PBEsol gives Fe₂CoIr₆ (No. 162) a cell volume V of 118.2 Å³ and a number of formula units Z of 1.
PBEsol predicts that SrIn₂P₂ (No. 194) has a unit cell volume of 257.4 Å³ and a number of atoms in the cell of 10.
r2SCAN gives hexagonal La2O2S (P-3m1) a volume of the conventional unit cell (5 atoms) of 99.25 Å³.
PBE+U predicts that EuFe₃Al₉ (No. 12) has a cell volume V (Z = 2) of 402.0 Å³.
vdW-DF gives SrO₂ (No. 15) a cell volume of 194.9 Å³ and a number of atoms in the cell of 12.
PBE gives Pb₂TiRuO₆ (No. 87) a cell volume V (Z = 2) of 250.6 Å³ and a volume per atom of 12.53 Å³.
HSE06 gives Ca₃ScNSb₂ (No. 71) a unit-cell volume (Z = 2) of 339.9 Å³.
PET-MAD-S 1.6 (machine-learned potential) predicts that SnPb₃Si (No. 160) has a conventional cell volume (hexagonal axes) of 1072 Å³, a number of atoms in the cell of 30 and a volume per atom of 35.74 Å³.
r2SCAN+U gives CuMnWCl6 (P3) a unit cell volume of 213.9 Å³ and a number of formula units Z of 1.
MACE-MPA-0+D3(BJ) (machine-learned potential) predicts that LaAlS3 (R-3c) has a unit cell volume (hexagonal axes, 30 atoms) of 596.9 Å³ and a volume per atom of 19.89 Å³.
PET-OMat-S (machine-learned potential) gives Fe₃Ni₂ (No. 139) a unit-cell volume (10 atoms) of 113.7 Å³.
PET-MAD-S 1.6 (machine-learned potential) predicts that HfSiC₂ (No. 26) has a unit cell volume (Z = 2) of 101.7 Å³.